1. AuO (space group C2/c, #15): DFT-r2SCAN cell volume V (Z = 8) 256.3 Å³, volume per atom 16.02 Å³
2. In$_4$P$_2$AsSb (space group P$\bar{4}$m2, #115): PET-OMat-S (machine-learned potential) cell volume V 237.0 Å³, number of formula units Z 1
3. YCu$_4$Al$_8$Si (space group I4/mmm, #139): DFT-r2SCAN cell volume V 907.8 Å³, number of formula units Z 4
4. Sn$_5$Ge$_7$ (space group P3, #143): PET-OMAD-S (machine-learned potential) cell volume V (Z = 1) 330.3 Å³
5. gamma-Ge$_3$N$_4$: SCAN cell volume V 557.2 Å³, number of atoms in the cell 56
6. RbAsF$_6$ (space group R$\bar{3}$, #148): DFT-PBE cell volume V (hexagonal axes, Z = 3) 432.1 Å³
7. TaMoCo$_2$ (space group Cmmm, #65): DFT-r2SCAN cell volume V (8 atoms) 106.1 Å³
8. corundum-type In$_2$O$_3$: DFT-r2SCAN cell volume V (hexagonal axes, 30 atoms) 382.6 Å³